Formula	Symmetry	Theory	N(E_F) [per eV per atom]
AuAgPdY	F-43m, No. 216	r²SCAN	0.37
NpPN	Cmcm, No. 63	r²SCAN	0.53